formula  method  calculated volume deformation potential a$_V$ of the bandgap [eV]  band gap pressure coefficient [meV per GPa]  calculated dE_g^dir/d ln V [eV]
chrysoberyl (Al$_2$BeO$_4$)  r²SCAN  -12.25  51.7  -12.25